{"formula": "CaAu2(SO4)4", "sg": "C2/m", "case": "n-type carriers", "xc": "r2SCAN+SOC", "remark": "The electrons are so heavy that they may hop rather than move in bands, which the calculation assumes", "Seebeck coefficient at 600 K (doping 1e+18 per cm³) [μV/K]": -798, "Seebeck coefficient at 600 K (doping 1e+19 per cm³) [μV/K]": -600, "Seebeck coefficient at 600 K (doping 1e+20 per cm³) [μV/K]": -402, "Seebeck coefficient at 600 K (doping 1e+21 per cm³) [μV/K]": -203}
{"formula": "RuAl2", "sg": "I4/mmm", "case": "Ni_Al, on 1 of 18 sublattice sites", "xc": "DFT (PBEsol)", "remark": "doubtful", "substitution energy [eV]": 1.20}
{"formula": "CaFeP2O7", "sg": "P21/c", "xc": "hybrid DFT (HSE06)", "calculated least direct gap [eV]": 4.15}
{"formula": "ZnSiPSb", "sg": "Cc", "case": "(001)-plane biaxial strain: +1.5%, cell clamped out of plane", "xc": "DFT (PBEsol)", "lowest optical phonon at the zone centre (negative if imaginary) [cm⁻¹]": 70.30}
{"formula": "TcP3", "sg": "Pnma", "case": "(201) face, P-terminated, with P, P and P beneath, from the bulk band edges", "xc": "DFT (r2SCAN)", "surface electron affinity [eV]": 4.77}
{"formula": "KBiCrCl6", "sg": "C2/c", "xc": "r2SCAN+U+rVV10", "volume [Å³ per atom]": 29.3}
{"formula": "rammelsbergite (NiAs2)", "sg": "Pnnm", "xc": "DFT (r2SCAN)", "remark": "without LO-TO splitting", "top optical phonon [cm⁻¹]": 293}
{"formula": "kröhnkite-type Na2Fe(SO4)2·2H2O", "xc": "hybrid DFT (HSE06)", "electronic permittivity": 2.42, "refractive index": 1.56, "birefringence": 0.022, "reflectance below the gap": 0.047, "electronic polarisability [Å³ per formula unit]": 14.8}
{"formula": "Mn3SiBi2", "sg": "Amm2", "xc": "r2SCAN+rVV10", "volume [Å³ per atom]": 18.4}
{"formula": "CuAlF6", "sg": "P-3", "case": "-2.4% isotropic strain within the (0001) plane", "xc": "DFT (r2SCAN)", "remark": "doubtful", "largest spin moment on one atom [μB]": 1.126}
{"formula": "Cu2HgIn2Se3S2", "sg": "Cm", "xc": "hybrid DFT (HSE06)", "mean electron mass [electron masses]": 0.09}
{"formula": "Ca2CdAs2", "sg": "Cmc21", "case": "at 600 K", "xc": "r2SCAN+rVV10", "lattice thermal conductivity (a) [W/(m K)]": 1.4, "lattice thermal conductivity (b) [W/(m K)]": 0.86, "lattice thermal conductivity (c) [W/(m K)]": 0.95}